Within r²SCAN, La2Rh2Sn (C2/c) is found to have an electrons per atom (filled shells, La 5d) of 2.1, a band centre from the Fermi level (filled shells, La 5d) of -2.32 eV, an electrons per atom (filled shells, La 4f) of 0.2, a band centre from the Fermi level (filled shells, La 4f) of -1.79 eV, an electrons per atom (filled shells, Rh 4d) of 8.4 and a band centre from the Fermi level (filled shells, Rh 4d) of -2.32 eV.
A Zn-site vacancy (VZn) in ZnSnAsP (No. 24) was studied in r²SCAN with HSE06 band edges (remark: further charges may be stable), where its transition level above valence band (+1/0) equals 0.24 eV, its transition level below conduction band (+1/0) equals 0.90 eV, its transition level above valence band (0/-2) equals 0.38 eV and its transition level below conduction band (0/-2) equals 0.76 eV.
MgCrPd$_6$ (No. 123) was studied in r²SCAN, where its states at the Fermi level per eV per atom of its element (Cr 3d) equals 1.32 and its states at the Fermi level per eV per atom of its element (Pd 4d) equals 0.96.
Within GGA-PBEsol, FrCs$_3$Br$_4$ (No. 65) (-1.5% (010) biaxial strain) is found to have a lowest optical phonon at the zone centre (negative if imaginary) of 22.32 cm⁻¹, a mean electronic relative permittivity of 2.724 and a long-wavelength refractive index (mean over directions) of 1.651.
3R-Lu$_2$CCl$_2$ was studied in HSE06 + SOC, where its undoped conductivity over relaxation time (a, 900 K) equals 0.0014 ×10¹⁸ per Ω m s.
CrIrCl$_6$ (No. 5) was studied in r²SCAN+U+rVV10, where its energy above hull equals 5 meV/atom, its density equals 4.30 g/cm³ and its formation energy with spin-orbit coupling equals -1.057 eV/atom.
Within r²SCAN, SrPt$_2$Au$_4$ (No. 139) is found to have a field gradient Vzz (Sr) of 1.96 ×10²¹ V/m², a field gradient's asymmetry (Sr) of 0.00, a quadrupole coupling size (Sr) of 14.4 MHz and a highest NQR line (Sr) of 2.40 MHz.
Within r²SCAN, ZrRu$_4$Ga$_3$ (No. 166) is found to have a field gradient Vzz (Zr) of 0.49 ×10²¹ V/m², a field gradient's asymmetry (Zr) of 0.00, a quadrupole coupling size (Zr) of 2.07 MHz and a highest NQR line (Zr) of 0.620 MHz.